Simulation summary

Task: estimate the AM05 result for InGaAlSb3 [Cm] (remark: doubtful: it includes the strain energy of another functional's geometry).
Answer: formation energy from the elements -0.09 eV atom⁻¹

Q: What does r²SCAN+rVV10 give for Ca2HfVN4 [P2/m] (remark: doubtful: a missing or small moment may come from starting with too little spin, or none)?
A: The formation energy from the elements is -1.51 eV atom⁻¹.

Q: What does r2SCAN give for IrCuGa [P-6m2]?
A: The formation energy from the elements is -0.20 eV atom⁻¹.

Task: estimate the r2SCAN result for LiBa2EuCu4O8 [Amm2].
Answer: formation energy from the elements -1.79 eV atom⁻¹

Q: What does HSE06 give for CdSnCu2O4 [Pmm2] (remark: doubtful: it includes the strain energy of another functional's geometry)?
A: The formation energy from the elements is -0.77 eV atom⁻¹.

Task: estimate the r2SCAN result for RbYCl2Br2 [R3m].
Answer: formation energy from the elements -2.30 eV atom⁻¹

Task: estimate the PBEsol result for Na2TeCl4I2 [I4/m].
Answer: formation energy from the elements -1.06 eV atom⁻¹

Task: estimate the r2SCAN result for RhSn4 [I41/acd].
Answer: formation energy from the elements -0.20 eV atom⁻¹

Task: estimate the r2SCAN result for W3N5 [Cm].
Answer: formation energy from the elements -0.49 eV atom⁻¹

Q: What does r2SCAN give for La2Co2In2C [C2/m]?
A: The formation energy from the elements is -0.31 eV atom⁻¹.

Q: What does r2SCAN give for Ca3Pt2As4 [C2/m]?
A: The formation energy from the elements is -1.04 eV atom⁻¹.

Q: What does r²SCAN+rVV10 give for MgCdZn2S4 [I-4]?
A: The formation energy from the elements is -1.08 eV atom⁻¹.